Calculated properties

Q: What does r²SCAN+U give for Br2O2U in Pnma, No. 62?
A: The unit cell volume is 474.0 Å³ and the number of formula units Z is 4.

Task: estimate the PET-OMAD-S (machine-learned potential) result for AgScTe2 in P-4m2, No. 115.
Answer: cell volume V 130.8 Å³ and number of formula units Z 1

Task: estimate the r2SCAN result for ordered CrGeS0.5Te1.5 in R3m, No. 160.
Answer: unit cell volume (hexagonal axes) 555.3 Å³ and number of atoms in the cell 24

Q: What does rev-vdW-DF2 give for SbAsO4 in P21/m?
A: The unit-cell volume is 178.0 Å³, the number of atoms in the cell is 12 and the volume per atom is 14.83 Å³.

Task: estimate the PET-OMat-S (machine-learned potential) result for GeSi3W2 in Imma, No. 74.
Answer: conventional cell volume 338.1 Å³ and number of formula units Z 4

Task: estimate the PET-OMat-S (machine-learned potential) result for ErYInCd in F-43m.
Answer: cell volume V (16 atoms) 416.7 Å³

Task: estimate the r²SCAN+rVV10 result for pyrochlore Ca2O7Ta2.
Answer: cell volume (Z = 8) 1126 Å³ and volume per atom 12.80 Å³

Task: estimate the PBE+D3(BJ) result for Mo3S8W in P-6m2, No. 187.
Answer: cell volume V 207.7 Å³ and number of formula units Z 1

Task: estimate the LDA result for alpha-Zn3P2 in P42/nmc.
Answer: cell volume 692.0 Å³, number of atoms in the cell 40 and volume per atom 17.30 Å³

Task: estimate the r2SCAN result for Hf14O32TcZr in P1, No. 1.
Answer: conventional cell volume 553.4 Å³ and number of atoms in the cell 48

Task: estimate the r2SCAN result for GaNiPr in Pnma, No. 62.
Answer: cell volume V (Z = 4) 230.9 Å³ and volume per atom 19.24 Å³

Q: What does PBEsol give for Co2PdZn2 in I4/mmm, No. 139?
A: The unit cell volume (10 atoms) is 122.1 Å³ and the volume per atom is 12.21 Å³.

Task: estimate the PET-OMat-S (machine-learned potential) result for HfZrTaN3 in P21/m.
Answer: unit-cell volume 138.0 Å³ and number of formula units Z 2

Task: estimate the PBEsol result for MoSi2-type AlAu2.
Answer: cell volume (6 atoms) 96.68 Å³

Q: What does PET-OMat-S (machine-learned potential) give for AgLiO4W in I-4, No. 82?
A: The cell volume V (Z = 2) is 234.1 Å³ and the volume per atom is 16.72 Å³.

Q: What does r2SCAN give for Au4Li in I4/mmm, No. 139?
A: The unit cell volume (10 atoms) is 166.3 Å³.

Q: What does PET-OMat-S (machine-learned potential) give for BMn2 in Fddd, No. 70?
A: The conventional cell volume (Z = 16) is 421.8 Å³.

Q: What does PBEsol give for AlCuSe2 in P42/m, No. 84?
A: The unit cell volume is 198.2 Å³ and the number of formula units Z is 2.

Task: estimate the rSCAN result for C6Y in Pm-3m, No. 221.
Answer: volume of the conventional unit cell 65.15 Å³ and number of atoms in the cell 7

Task: estimate the SCAN+rVV10 result for HfS4Se4Sn3 in P3m1, No. 156.
Answer: unit cell volume (12 atoms) 296.7 Å³ and volume per atom 24.73 Å³

Q: What does PBEsol give for Al3Au3Ni2 in P4mm, No. 99?
A: The cell volume V (8 atoms) is 115.1 Å³ and the volume per atom is 14.39 Å³.

Q: What does r²SCAN+rVV10 give for BrHMgO in P63mc, No. 186?
A: The cell volume V is 111.3 Å³ and the number of formula units Z is 2.

Task: estimate the HSE06 result for AtMn15NaSe15 in C2, No. 5.
Answer: unit cell volume 1713 Å³ and number of atoms in the cell 64

Q: What does r2SCAN give for TiNiZn2 in F-43m?
A: The volume of the conventional unit cell is 210.1 Å³ and the number of formula units Z is 4.

Task: estimate the r²SCAN+rVV10 result for Ca3ScSb3 in R3c.
Answer: cell volume V (hexagonal axes, 42 atoms) 1181 Å³

Task: estimate the HSE06 result for Hf2N2Te in Immm, No. 71.
Answer: cell volume (10 atoms) 188.8 Å³ and volume per atom 18.88 Å³

Q: What does r2SCAN give for LuRhIn in Pnma?
A: The unit-cell volume (12 atoms) is 243.1 Å³.

Q: What does r2SCAN give for Mn2NbV in Fm-3m, No. 225 (remark: doubtful: a missing or small moment may come from starting with too little spin, or none)?
A: The cell volume V is 207.1 Å³ and the number of atoms in the cell is 16.

Q: What does r2SCAN give for CaHgGe in P63mc?
A: The unit-cell volume is 140.0 Å³ and the number of atoms in the cell is 6.

Task: estimate the r2SCAN result for Cd4CuZr5 in P4/n, No. 85.
Answer: conventional cell volume (Z = 2) 420.4 Å³

Task: estimate the r2SCAN result for O7P2Yb2 in C2/m, No. 12.
Answer: unit cell volume (Z = 2) 293.3 Å³

Task: estimate the LDA result for Al2NiRh in Cmmm, No. 65.
Answer: unit cell volume 98.14 Å³ and number of atoms in the cell 8